DFT results

C9H12INO3 (P21); r2SCAN+rVV10; elastic stiffness C46: 4.3 GPa
magnesium aluminum iodide (MgAl2I8) (C2/m); r2SCAN+rVV10; energy above the convex hull: 7 meV/atom; E_coh: 2.77 eV/atom; volumetric mass density: 4.19 g/cm^3; ΔHf (incl. SOC): -0.854 eV/atom